compound; space group; case; functional; remark; result
cubic Mg13Ga16; I-43m, #217; -; DFT (r2SCAN); -; "L* 93; CIE 1976 a* coordinate 0.00; b* 0.00; C*ab 0.00"
monoclinic CeIn2GaCl6; P2_1/c, #14; -; r²SCAN+U; -; total magnetic moment per atom 0.1 μB/atom
monoclinic Rb2Na2CmO4; C2/m, #12; -; DFT (r2SCAN); -; "effective electron mass at 21° to the ab-plane normal 2.4 mₑ; me* along [10−1] 13 mₑ; b-axis electron effective mass 25 mₑ"
melt-quenched amorphous N0.55Si0.45 (ρ = 2.8 g/cm³); -; -; r²SCAN+rVV10; a learned potential made the glass; "⟨Z*⟩ of N -2.55 e; ⟨Z*⟩ of Si 3.12 e"
Cd2SSe; I41/amd; at 2 GPa; HSE03; -; computed smallest direct gap 1.373 eV
orthorhombic Mn5Ga6; Immm, #71; -; DFT-PBEsol; -; total magnetic moment per atom 1.1 μB/atom
Ba3Ta6Si4O26; P-62m; -; DFT (r2SCAN); -; "refractive index n⊥ for polarisation normal to c 1.909; refractive index nc (E ∥ c) 2.048"
HfOSe; P4/nmm; -1.5% biaxial strain in the (110) plane; hybrid DFT (HSE06); -; volume per atom 14 Å3/atom
Ni2IrB; Cmcm; -; DFT (r2SCAN); -; "volume-normalized absorption cross section of a small nanosphere in water (400–700 nm) 17 μm²/μm³; volume-normalized absorption cross section of a small nanosphere in water (700–1350 nm) 3.6 μm²/μm³"
orthorhombic Sr2Au2Al; Fdd2, #43; -; DFT (r2SCAN); -; D(EF) 0.67 per eV per atom
rhombohedral ZrP; R3m, #160; Sb_P (site 2 of 2), 1 of 14 replaced; r²SCAN+SOC; -; substitution energy 2.8 eV
cubic Tl2CdZnF6; Fm-3m, #225; -; G0W0+BSE; -; "Eb (lowest direct exciton) 0.861 eV; refractive index at 589 nm including excitonic effects 1.883"
monoclinic N2SeS2O2; C2/c, #15; external pressure of 1 GPa; HSE06+D3(BJ); -; lowest zone-centre optic mode frequency (negative when imaginary) 37.67 cm^-1
KSrAsO4·8H2O; I41md; electrons; r²SCAN + SOC; -; "Seebeck coefficient α for a doping density of 1e+18/cm³ at 900 K -560 μV/K; Seebeck coefficient α for a doping density of 1e+19/cm³ at 900 K -363 μV/K; Seebeck coefficient α for a doping density of 1e+20/cm³ at 900 K -177 μV/K"
tetragonal Ta4Os2NiPdSn4; I-4, #82; under biaxial strain of +1.5% in the (001) plane; r²SCAN0+SOC; -; computed E_gap 1.3 eV
LaPt5Ge2; Immm; -; DFT (r2SCAN); -; "5d orbital population per La atom (occupied states) 2.1; occupied La 5d band center relative to the Fermi level -3.26 eV; 4f orbital population per La atom (occupied states) 0.2; occupied La 4f band center relative to the Fermi level -2.45 eV; 5d orbital population per Pt atom (occupied states) 9.0; occupied Pt 5d band center relative to the Fermi level -3.80 eV"
monoclinic CaSb2F12; C2, #5; -; r²SCAN and r²SCAN+rVV10; -; static dielectric constant ε0 4
In0.5625Ga0.4375As/In0.5625Al0.4375P on InP(001); -; -; HSE06 + SOC; -; "conduction-band edge of the second layer above that of the first layer 0.707 eV; valence-band edge of the first layer above that of the second layer 0.531 eV; computed Eg(first layer) 0.601 eV; computed Eg(second layer) 1.84 eV"
Hf2NbTe; P4/mmm; -; DFT (r2SCAN); -; volume per atom 21 Å3/atom
cubic Sc3TlB; Pm-3m, #221; (110) surface plane; DFT (r2SCAN); -; E_surf 1.5 J m-2
hexagonal TiSnS2; P6_3/mmc, #194; -; DFT (r2SCAN); -; "bare conduction-electron plasma energy Ep 4.30 eV; smallest principal Drude plasma energy ħω_p 2.14 eV; energy of the lowest-lying plasmon 7.64 eV; opaque-surface solar absorptance α_sol 48 %; spectral width of the indefinite-permittivity range 0.06 eV"
monoclinic Ga3Al2N2Sb3; Cm, #8; (010) surface plane, t_film = 5.7 Å; DFT (r2SCAN); -; surface ionization potential (IP) 5.1 eV
rhombohedral Y4Zn2Al; R-3m, #166; -; DFT (r2SCAN); -; volume per atom 25 Å3/atom
Ca5Si2As6; Pbam; -; r²SCAN shifted to the HSE06 gap; -; "long-wavelength refractive index 3.13; clamped-ion dielectric permittivity ε(∞) 9.77; refractive index at 589 nm 3.54; long-wavelength refractive-index anisotropy 0.042; Δn at 589 nm 0.114; direct absorption onset at α = 1 μm⁻¹ 1.17 eV"
tetragonal Sr3Cu2Fe2O5S2; I4/mmm, #139; -; DFT-PBEsol; -; computed E_gap 0.0 eV
monoclinic Cd3ZnSeTe3; Cm, #8; -; vdW-DF3-opt2; doubtful: it includes the strain energy of another functional's geometry; formation energy -0.4 eV/atom
tetragonal Ti3Ni4Sb4; I-42m, #121; -; r²SCAN + SOC; The undoped crystal's own electrons and holes change the coefficient by 10 μV/K or more up to 10¹⁸ per cm³ at 600 K and up to 10²⁰ at 900 K, and the second set's often at heavier doping and lower temperature too. Those values, of which some even have their sign reversed, hang on the gap, and on giving electrons and holes the same relaxation time. HSE06 gives these bands a gap of 0.81 eV; "undoped a-axis Seebeck coefficient at 600 K 193 μV/K; undoped a-axis Seebeck coefficient at 900 K 25 μV/K; thermoelectric power of the undoped crystal parallel to the c axis at 600 K -425 μV/K; thermoelectric power of the undoped crystal parallel to the c axis at 900 K -247 μV/K"
PdCu2Ga8; C2/m; -; DFT (r2SCAN); -; "magnitude of CQ(Cu) 5.35 MHz; highest Cu NQR frequency 2.91 MHz"
BaLaTi2C5; P4/mmm; -; DFT (r2SCAN); -; formation energy 0.3 eV/atom
monoclinic Sr2AgGe2; C2/m, #12; -; DFT (r2SCAN); -; "mean net atomic charge of Sr from Bader analysis 1.37 e; mean net atomic charge of Ag from Bader analysis -0.59 e; mean net atomic charge of Ge from Bader analysis -1.07 e"
orthorhombic TaPt3; Pmmn, #59; for T = 300 K; DFT (r2SCAN); -; "size of cubic forces relative to harmonic forces in per cent for classical thermal motion 16; percentage of the inverse lifetime of heat-carrying phonons due to four-phonon collisions 12; percentage contribution of tunneling to thermal conductivity 3"
Bi2OS2; P4/nmm; interstitial H, in the growth that favours it most; r²SCAN+rVV10 with HSE06 band edges; -; defect formation enthalpy with the Fermi energy at midgap 0.57 eV